Computed values

Task: estimate the DFT-r2SCAN result for Y6CuAu5 (space group Cmmm).
Answer: hull distance 37 meV per atom, E_coh 4.61 eV atom⁻¹, N(E_F) 0.57 per eV per atom, bare electronic specific heat coefficient γ 16.2 mJ/(mol K²), density ρ 9.64 g/cm³ and formation energy per atom including spin-orbit coupling -0.828 eV atom⁻¹

Q: What does DFT-r2SCAN give for SnCu₆Ge (space group Pmm2, no. 25)?
A: The hull distance is 35 meV per atom, the E_coh is 3.78 eV atom⁻¹, the N(E_F) is 0.25 per eV per atom, the bare electronic specific heat coefficient γ is 4.72 mJ/(mol K²), the density ρ is 8.99 g/cm³ and the formation energy per atom including spin-orbit coupling is 0.036 eV atom⁻¹.

Task: estimate the DFT-r2SCAN result for GaZn₂La₈ (space group C2/m, no. 12).
Answer: hull distance 28 meV per atom, E_coh 3.63 eV atom⁻¹, N(E_F) 0.96 per eV per atom, bare electronic specific heat coefficient γ 24.9 mJ/(mol K²) and density ρ 6.41 g/cm³

Q: What does DFT-r2SCAN give for MnCr₃B₄ (space group Pmm2, no. 25)?
A: The hull distance is 14 meV per atom, the E_coh is 5.23 eV atom⁻¹, the N(E_F) is 0.48 per eV per atom, the bare electronic specific heat coefficient γ is 9.04 mJ/(mol K²) and the density ρ is 6.35 g/cm³.

Q: What does DFT-r2SCAN give for Ru₂Zr (space group Fd3̄m, no. 227)?
A: The hull distance is 114 meV per atom, the E_coh is 6.46 eV atom⁻¹, the N(E_F) is 1.17 per eV per atom, the bare electronic specific heat coefficient γ is 8.31 mJ/(mol K²) and the density ρ is 9.91 g/cm³.

Q: What does DFT-r2SCAN give for MoNb₂Ti (space group Immm, no. 71)?
A: The hull distance is 16 meV per atom, the E_coh is 5.85 eV atom⁻¹, the N(E_F) is 1.09 per eV per atom, the bare electronic specific heat coefficient γ is 10.24 mJ/(mol K²) and the density ρ is 8.02 g/cm³.

Task: estimate the DFT-r2SCAN result for ZnNd (space group Pm3̄m, no. 221).
Answer: hull distance 0.0 meV per atom, N(E_F) 1.05 per eV per atom, bare electronic specific heat coefficient γ 4.96 mJ/(mol K²) and density ρ 7.05 g/cm³

Q: What does DFT-r2SCAN give for SrOsO4 (space group Pbcm)?
A: The hull distance is 1 meV per atom, the E_coh is 5.45 eV atom⁻¹, the N(E_F) is 0.21 per eV per atom, the bare electronic specific heat coefficient γ is 2.94 mJ/(mol K²), the density ρ is 7.58 g/cm³ and the formation energy per atom including spin-orbit coupling is -1.910 eV atom⁻¹.